Simulation summary

When Hg3ZnSeTe3 in Pmm2 is calculated with Stillinger-Weber (force field), the cell volume is 247.0 Å³ and the number of formula units Z is 1.
We ran r2SCAN0 on zinc-blende gallium phosphide in F-43m and found that its cell volume is 160.6 Å³ and its number of atoms in the cell is 8.
We ran RPBE on spinel-type potassium tetracyanozincate and found that its cell volume (Z = 8) is 2196 Å³.
When Ti2Hf2CN3 in Imm2 is calculated with DFT-PBEsol, the cell volume is 170.1 Å³ and the number of formula units Z is 2.
We ran DFT-PBEsol on Ta4HfV3C6 in P1 and found that its cell volume (14 atoms) is 162.6 Å³.
When ordered W0.5Mo0.5Se2 in Pmma is calculated with PBE+D3(BJ), the cell volume (12 atoms) is 237.6 Å³.
We ran DFT-r2SCAN on BaIr8P4 in I4/m and found that its cell volume is 427.3 Å³, its number of atoms in the cell is 26 and its volume per atom is 16.44 Å³.
We ran DFT-PBE on Y3NiB7 in Cmcm and found that its cell volume is 504.2 Å³ and its number of formula units Z is 4.
When HfSi3C4 in Amm2 is calculated with DFT-r2SCAN, the cell volume (16 atoms) is 187.5 Å³ and the volume per atom is 11.72 Å³.
When LaRhGeF in P4/nmm is calculated with DFT-r2SCAN, the cell volume (Z = 2) is 144.6 Å³.
When ScB4N5 in Imm2 is calculated with DFT-PBEsol, the cell volume is 142.4 Å³, the number of atoms in the cell is 20 and the volume per atom is 7.121 Å³.
When ordered SnS0.8Se0.2 in R-3m is calculated with HISS+SOC, the cell volume (hexagonal axes, 30 atoms) is 745.6 Å³ and the volume per atom is 24.86 Å³.